Computed values

Stillinger-Weber (force field) predicts that Zn$_{2}$HgCd$_{3}$Te$_{5}$Se (space group Cm, monoclinic) has a cell volume (Z = 2) of 742.0 Å³.

PET-OMAD-S (machine-learned potential) gives SrBiO3 (space group P21/c) a cell volume (Z = 4) of 306.4 Å³.